DFT results

SnSe3 [#11] was studied in r²SCAN+rVV10, where its mean atoms-in-molecules (AIM) charge on Sn equals 0.98 e and its mean atoms-in-molecules (AIM) charge on Se equals -0.33 e.
Within DFT (r2SCAN), Cu5ZnAl4 [#123] is found to have a plasma frequency ω_p of 6.22 eV, an rms electron group velocity at E_F of 9.12 ×10⁵ m/s, a λ × ρ_0 of 13.3 ×10⁻¹⁶ Ω m², a lowest plasma frequency ω_p of 6.19 eV, a maximum plasma frequency of 6.24 eV and a best-axis ρλ of 12.9 ×10⁻¹⁶ Ω m².
Within DFT (r2SCAN), Sc3Am(BO3)4 [#5] is found to have a volume of 11.0 Å³/atom.
Within hybrid DFT (HSE06), Cs2TlUCl8 [#10] is found to have a largest absolute integrated magnetization in any U atomic sphere of 1.07 μB.